DFT results

## C7H5KOS (C2/c)
r2SCAN+rVV10 results
elastic modulus c46: 0.1 GPa

## Ca4ZrTi3Ge4O20 (P-1)
r2SCAN meta-GGA results
elastic modulus c24: -7.9 GPa
elastic modulus c25: -15.9 GPa
elastic modulus c26: 6.9 GPa
elastic modulus c34: -23.5 GPa
elastic modulus c35: 15.4 GPa
elastic modulus c36: -16.1 GPa

## ZrMnAl5 (P4/mmm)
r2SCAN meta-GGA results
elastic modulus c11: 192 GPa
elastic modulus c12: 19.4 GPa
elastic modulus c13: 76.9 GPa
elastic modulus c33: 181 GPa
elastic modulus c44: 83.4 GPa
elastic modulus c66: 57.6 GPa

## Ba3SrNi2 (C2/m)
r2SCAN+rVV10 results
elastic modulus c46: -1.7 GPa

## Cs2NaInH6 (Fm-3m)
r2SCAN meta-GGA results
elastic modulus c11: 38.3 GPa
elastic modulus c12: 16.1 GPa
elastic modulus c44: 22.7 GPa

## AuGe2 (C2/c)
r2SCAN meta-GGA results
elastic modulus c11: 68.5 GPa
elastic modulus c12: 59.2 GPa
elastic modulus c13: 66.5 GPa
elastic modulus c22: 95.9 GPa
elastic modulus c23: 89.2 GPa
elastic modulus c33: 135 GPa

## NaBa3NbO6 (R-3c)
r2SCAN meta-GGA results
elastic modulus c11: 160 GPa
elastic modulus c12: 78.0 GPa
elastic modulus c13: 50.5 GPa
elastic modulus c33: 156 GPa
elastic modulus c44: 39.3 GPa
elastic modulus c14: -3.6 GPa

## V3O5 (P2/c)
r2SCAN+U results
elastic modulus c44: 104 GPa
elastic modulus c55: 83.4 GPa
elastic modulus c66: 85.7 GPa
elastic modulus c15: 15.6 GPa
elastic modulus c25: 9.7 GPa
elastic modulus c35: -28.8 GPa

## PrNiO3 (R-3c)
r2SCAN+U results
elastic modulus c11: 279 GPa
elastic modulus c12: 132 GPa
elastic modulus c13: 123 GPa
elastic modulus c33: 310 GPa
elastic modulus c44: 98.7 GPa
elastic modulus c14: 3.0 GPa

## TiNbZnSn (Pmmm)
r2SCAN meta-GGA results
elastic modulus c44: 95.4 GPa
elastic modulus c55: 101 GPa
elastic modulus c66: 101 GPa

## BaAg5Ga2 (Immm)
r2SCAN meta-GGA results
elastic modulus c44: 8.3 GPa
elastic modulus c55: 29.0 GPa
elastic modulus c66: 22.7 GPa

## BiFeVO5 (P-1)
r2SCAN+U results
elastic modulus c11: 113 GPa
elastic modulus c12: 36.7 GPa
elastic modulus c13: 37.1 GPa
elastic modulus c22: 111 GPa
elastic modulus c23: 29.8 GPa
elastic modulus c33: 113 GPa